r²SCAN run on cubic YScNi4 (F-43m) finished: net moment per formula unit = 0.00 μB
r²SCAN run on Li4MgZnO4 (I-42m) finished: net moment per formula unit = 0.00 μB
rev-vdW-DF2+U run on MnZrO3 (R-3) finished: net moment per formula unit = 0.00 μB
MGGAC run on monoclinic MoMn3B4 (Pm) finished: net moment per formula unit = 7.31 μB